DFT results

Q: What does DFT (r2SCAN) give for LuZnSi in P-6m2?
A: The volume of the conventional unit cell is 55.20 Å³ and the number of formula units Z is 1.

Q: What does DFT (r2SCAN) give for Hf2TiIr2In3 in #38?
A: The unit cell volume (Z = 2) is 304.6 Å³.